Simulation summary

At the r²SCAN level, orthorhombic RuSrSi2 in Cmcm shows a volume of the conventional unit cell (Z = 4) of 313.8 Å³ and a volume per atom of 19.61 Å³.
At the GFN1-xTB (tight binding) level, WC-type ZrSe shows a unit-cell volume (2 atoms) of 44.66 Å³.
At the r²SCAN level, trigonal Ga2InBSb4 in P3m1 shows a volume of the unit cell of 220.8 Å³ and a number of atoms in the cell of 8.
According to PET-OMAD-S (machine-learned potential), tetragonal Al5Rh4Nb in P4/mmm has a cell volume V of 137.6 Å³, a number of formula units Z of 1 and a volume per atom of 13.76 Å³.